Computed values

HSE06+SOC run on ScGa7N8 (Cm), electrons finished: maximum PF/τ at 300 K = 1.9 ×10¹⁰ W/(m K² s), maximum PF/τ at 600 K = 5.3 ×10¹⁰ W/(m K² s), maximum PF/τ at 900 K = 9.5 ×10¹⁰ W/(m K² s)
r²SCAN+SOC run on barium bismuth fluoride BaBi₂F₁₂ (P1̄, triclinic), electron transport finished: maximum PF/τ at 300 K = 3.8 ×10¹⁰ W/(m K² s), maximum PF/τ at 600 K = 9.2 ×10¹⁰ W/(m K² s), maximum PF/τ at 900 K = 13 ×10¹⁰ W/(m K² s)
r²SCAN+SOC run on C4H6AgN3O3S (P-1), electrons finished: maximum PF/τ at 300 K = 7.1 ×10¹⁰ W/(m K² s), maximum PF/τ at 600 K = 13 ×10¹⁰ W/(m K² s), maximum PF/τ at 900 K = 15 ×10¹⁰ W/(m K² s)
r²SCAN+SOC run on silver magnesium tin telluride Ag₂MgSnTe₄ (I4̄2m, tetragonal), valence-band holes (remark: The undoped crystal's own electrons and holes change the coefficient by 10 μV/K or more up to 10¹⁹ per cm³ at 600 K and up to 10¹⁹ at 900 K, and the second set's often at heavier doping and lower temperature too. Those values, of which some even have their sign reversed, hang on the gap, and on giving electrons and holes the same relaxation time. r2SCAN usually makes a gap too narrow. HSE06 gives these bands a gap of 0.64 eV) finished: maximum PF/τ at 300 K = 5.7 ×10¹⁰ W/(m K² s), maximum PF/τ at 600 K = 23 ×10¹⁰ W/(m K² s), maximum PF/τ at 900 K = 44 ×10¹⁰ W/(m K² s)
HSE06+SOC run on Lu2Si2O7 (P21/c), electrons finished: maximum PF/τ at 300 K = 2.8 ×10¹⁰ W/(m K² s), maximum PF/τ at 600 K = 7.8 ×10¹⁰ W/(m K² s), maximum PF/τ at 900 K = 14 ×10¹⁰ W/(m K² s)
r²SCAN+SOC run on Ag₆SiO₄(SO₄) (I4₁/amd, tetragonal), valence-band holes (remark: The undoped crystal's own electrons and holes change the coefficient by 10 μV/K or more up to 10¹⁹ per cm³ at 300 K, up to 10²⁰ at 600 K and up to 10²⁰ at 900 K, and the second set's often at heavier doping and lower temperature too. Those values, of which some even have their sign reversed, hang on the gap, and on giving electrons and holes the same relaxation time. r2SCAN usually makes a gap too narrow. HSE06 gives these bands a gap of 0.90 eV) finished: maximum PF/τ at 300 K = 4.4 ×10¹⁰ W/(m K² s), maximum PF/τ at 600 K = 8.3 ×10¹⁰ W/(m K² s), maximum PF/τ at 900 K = 7.4 ×10¹⁰ W/(m K² s)
r²SCAN+SOC run on Sr₂Ca₂As₂O (I4/mmm, tetragonal), electron transport finished: maximum PF/τ at 300 K = 2.8 ×10¹⁰ W/(m K² s), maximum PF/τ at 600 K = 7.5 ×10¹⁰ W/(m K² s), maximum PF/τ at 900 K = 13 ×10¹⁰ W/(m K² s)
r²SCAN+SOC run on In₂TeSe₂ (I4₁md, tetragonal), electron transport finished: maximum PF/τ at 300 K = 6.2 ×10¹⁰ W/(m K² s), maximum PF/τ at 600 K = 18 ×10¹⁰ W/(m K² s), maximum PF/τ at 900 K = 26 ×10¹⁰ W/(m K² s)
r²SCAN+SOC run on Sr₂Zn₃(PO₄)₂(TeO₃)₂ (P2₁/c, monoclinic), valence-band holes (remark: The holes are so heavy that they may hop rather than move in bands, which the calculation assumes) finished: maximum PF/τ at 300 K = 5.6 ×10¹⁰ W/(m K² s), maximum PF/τ at 600 K = 5.1 ×10¹⁰ W/(m K² s), maximum PF/τ at 900 K = 5.0 ×10¹⁰ W/(m K² s)
r²SCAN+SOC run on calcium magnesium oxide CaMg₃O₄ (Cmmm, orthorhombic), electron transport finished: maximum PF/τ at 300 K = 2.5 ×10¹⁰ W/(m K² s), maximum PF/τ at 600 K = 7.0 ×10¹⁰ W/(m K² s), maximum PF/τ at 900 K = 13 ×10¹⁰ W/(m K² s)
HSE06+SOC run on MgCN₂ (R3̄m, rhombohedral), valence-band holes finished: maximum PF/τ at 300 K = 15 ×10¹⁰ W/(m K² s), maximum PF/τ at 600 K = 43 ×10¹⁰ W/(m K² s), maximum PF/τ at 900 K = 71 ×10¹⁰ W/(m K² s)
HSE06+SOC run on ordered AgIn₀.₅Al₀.₅Te₂ (I4̄, tetragonal), valence-band holes finished: maximum PF/τ at 300 K = 6.0 ×10¹⁰ W/(m K² s), maximum PF/τ at 600 K = 18 ×10¹⁰ W/(m K² s), maximum PF/τ at 900 K = 33 ×10¹⁰ W/(m K² s)
r²SCAN+SOC run on Ga7BN8 (Cm), electrons finished: maximum PF/τ at 300 K = 1.9 ×10¹⁰ W/(m K² s), maximum PF/τ at 600 K = 5.3 ×10¹⁰ W/(m K² s), maximum PF/τ at 900 K = 9.4 ×10¹⁰ W/(m K² s)
HSE06+SOC run on ordered Mg₀.₂Cd₀.₈O (I4̄, tetragonal), electron transport finished: maximum PF/τ at 300 K = 1.9 ×10¹⁰ W/(m K² s), maximum PF/τ at 600 K = 5.3 ×10¹⁰ W/(m K² s), maximum PF/τ at 900 K = 9.6 ×10¹⁰ W/(m K² s)
HSE06+SOC run on cesium zirconium oxide Cs₂ZrO₃ (Cmcm, orthorhombic), valence-band holes finished: maximum PF/τ at 300 K = 15 ×10¹⁰ W/(m K² s), maximum PF/τ at 600 K = 23 ×10¹⁰ W/(m K² s), maximum PF/τ at 900 K = 24 ×10¹⁰ W/(m K² s)
r²SCAN+SOC run on PtGeSeS2 (C2/m), electrons finished: maximum PF/τ at 600 K = 20 ×10¹⁰ W/(m K² s)
HSE06+SOC run on BaTeS₂ (Imm2, orthorhombic), electron transport finished: (S²σ/τ)_max at T = 300 K subject to abs(S) ≥ 100 μV/K = 6.8 ×10¹⁰ W/(m K² s)
r²SCAN+SOC run on KB5O6(OH)4·2H2O (Aea2), electrons finished: maximum PF/τ at 300 K = 3.2 ×10¹⁰ W/(m K² s), maximum PF/τ at 600 K = 9.1 ×10¹⁰ W/(m K² s), maximum PF/τ at 900 K = 16 ×10¹⁰ W/(m K² s)
HSE06+SOC run on ZrAs2O7 (C2/c), electrons finished: maximum PF/τ at 300 K = 13 ×10¹⁰ W/(m K² s), maximum PF/τ at 600 K = 28 ×10¹⁰ W/(m K² s), maximum PF/τ at 900 K = 35 ×10¹⁰ W/(m K² s)
r²SCAN+SOC run on magnesium aluminum selenide MgAl₂Se₄ (I4̄, tetragonal), electron transport finished: maximum PF/τ at 300 K = 8.0 ×10¹⁰ W/(m K² s), maximum PF/τ at 600 K = 26 ×10¹⁰ W/(m K² s), maximum PF/τ at 900 K = 49 ×10¹⁰ W/(m K² s)
r²SCAN+SOC run on SnP₂S₆ (R3, rhombohedral), valence-band holes finished: maximum PF/τ at 300 K = 19 ×10¹⁰ W/(m K² s), maximum PF/τ at 600 K = 43 ×10¹⁰ W/(m K² s), maximum PF/τ at 900 K = 53 ×10¹⁰ W/(m K² s)
r²SCAN+SOC run on K2CuCl3 (Pnma), holes (remark: The holes are so heavy that they may hop rather than move in bands, which the calculation assumes) finished: maximum PF/τ at 300 K = 12 ×10¹⁰ W/(m K² s), maximum PF/τ at 600 K = 17 ×10¹⁰ W/(m K² s), maximum PF/τ at 900 K = 19 ×10¹⁰ W/(m K² s)
r²SCAN+SOC run on ordered ZnSe₀.₂₅S₀.₇₅ (R3m, rhombohedral), valence-band holes finished: maximum PF/τ at 300 K = 3.7 ×10¹⁰ W/(m K² s), maximum PF/τ at 600 K = 10 ×10¹⁰ W/(m K² s), maximum PF/τ at 900 K = 19 ×10¹⁰ W/(m K² s)
r²SCAN+SOC run on CuGa₂AsTe₂ (I4̄m2, tetragonal), electron transport (remark: The undoped crystal's own electrons and holes change the coefficient by 10 μV/K or more up to 10¹⁸ per cm³ at 600 K and up to 10¹⁹ at 900 K, and the second set's often at heavier doping and lower temperature too. Those values hang on the gap, and on giving electrons and holes the same relaxation time. r2SCAN usually makes a gap too narrow. HSE06 gives these bands a gap of 0.77 eV) finished: maximum PF/τ at 300 K = 13 ×10¹⁰ W/(m K² s), maximum PF/τ at 600 K = 34 ×10¹⁰ W/(m K² s), maximum PF/τ at 900 K = 56 ×10¹⁰ W/(m K² s)
r²SCAN+SOC run on InGa3N4 (P3m1), holes (remark: The undoped crystal's own electrons and holes change the coefficient by 10 μV/K or more up to 10¹⁸ per cm³ at 900 K, and the second set's often at heavier doping and lower temperature too. Those values hang on the gap, and on giving electrons and holes the same relaxation time. r2SCAN usually makes a gap too narrow. HSE06 gives these bands a gap of 1.85 eV) finished: maximum PF/τ at 300 K = 11 ×10¹⁰ W/(m K² s), maximum PF/τ at 600 K = 21 ×10¹⁰ W/(m K² s), maximum PF/τ at 900 K = 30 ×10¹⁰ W/(m K² s)
r²SCAN+SOC run on AuGa5Te8 (C2), electrons (remark: The undoped crystal's own electrons and holes change the coefficient by 10 μV/K or more up to 10¹⁸ per cm³ at 300 K, up to 10¹⁹ at 600 K and up to 10¹⁹ at 900 K, and the second set's often at heavier doping and lower temperature too. Those values hang on the gap, and on giving electrons and holes the same relaxation time. r2SCAN usually makes a gap too narrow. HSE06 gives these bands a gap of 0.44 eV) finished: (S²σ/τ)_max at T = 300 K subject to abs(S) ≥ 100 μV/K = 3.3 ×10¹⁰ W/(m K² s)
r²SCAN+SOC run on tantalum platinum sulfide Ta₂Pt₃S₈ (Pbam, orthorhombic), valence-band holes (remark: The undoped crystal's own electrons and holes change the coefficient by 10 μV/K or more up to 10¹⁸ per cm³ at 600 K and up to 10¹⁹ at 900 K, and the second set's often at heavier doping and lower temperature too. Those values, of which some even have their sign reversed, hang on the gap, and on giving electrons and holes the same relaxation time. r2SCAN usually makes a gap too narrow) finished: maximum PF/τ at 300 K = 5.0 ×10¹⁰ W/(m K² s), maximum PF/τ at 600 K = 9.7 ×10¹⁰ W/(m K² s), maximum PF/τ at 900 K = 15 ×10¹⁰ W/(m K² s)
r²SCAN+SOC run on K2PdP2 (Cmcm), holes (remark: The undoped crystal's own electrons and holes change the coefficient by 10 μV/K or more up to 10¹⁸ per cm³ at 900 K, and the second set's often at heavier doping and lower temperature too. Those values hang on the gap, and on giving electrons and holes the same relaxation time. r2SCAN usually makes a gap too narrow. HSE06 gives these bands a gap of 1.77 eV) finished: maximum PF/τ at 300 K = 28 ×10¹⁰ W/(m K² s), maximum PF/τ at 600 K = 41 ×10¹⁰ W/(m K² s), maximum PF/τ at 900 K = 50 ×10¹⁰ W/(m K² s)
r²SCAN+SOC run on LiHoO2 (P21/c), electrons finished: maximum PF/τ at 300 K = 2.9 ×10¹⁰ W/(m K² s), maximum PF/τ at 600 K = 7.9 ×10¹⁰ W/(m K² s), maximum PF/τ at 900 K = 14 ×10¹⁰ W/(m K² s)
HSE06+SOC run on Cu₂CdSiTe₂Se₂ (Fmm2, orthorhombic), valence-band holes finished: maximum PF/τ at 300 K = 14 ×10¹⁰ W/(m K² s), maximum PF/τ at 600 K = 39 ×10¹⁰ W/(m K² s), maximum PF/τ at 900 K = 62 ×10¹⁰ W/(m K² s)
r²SCAN+SOC run on Ag₂HgSiTeS₃ (Cm, monoclinic), electron transport (remark: The undoped crystal's own electrons and holes change the coefficient by 10 μV/K or more up to 10¹⁸ per cm³ at 600 K and up to 10¹⁹ at 900 K, and the second set's often at heavier doping and lower temperature too. Those values hang on the gap, and on giving electrons and holes the same relaxation time. r2SCAN usually makes a gap too narrow. HSE06 gives these bands a gap of 1.09 eV) finished: maximum PF/τ at 300 K = 4.7 ×10¹⁰ W/(m K² s), maximum PF/τ at 600 K = 15 ×10¹⁰ W/(m K² s), maximum PF/τ at 900 K = 28 ×10¹⁰ W/(m K² s)
r²SCAN+SOC run on LuN (Fm-3m), electrons (remark: The undoped crystal's own electrons and holes change the coefficient by 10 μV/K or more up to 10¹⁸ per cm³ at 300 K, up to 10¹⁹ at 600 K and up to 10²⁰ at 900 K, and the second set's often at heavier doping and lower temperature too. Those values hang on the gap, and on giving electrons and holes the same relaxation time. r2SCAN usually makes a gap too narrow) finished: maximum PF/τ at 300 K = 8.5 ×10¹⁰ W/(m K² s), maximum PF/τ at 600 K = 22 ×10¹⁰ W/(m K² s), maximum PF/τ at 900 K = 39 ×10¹⁰ W/(m K² s)